First-principles data

We ran r2SCAN on orthorhombic Pd14CuBi in Amm2, #38 and found that its net spin moment with SOC is 2.08 μB per formula unit.
We ran r2SCAN on cubic Y2Bi2O7 in Fd-3m, #227 and found that its net spin moment with SOC is 1.04 μB per formula unit.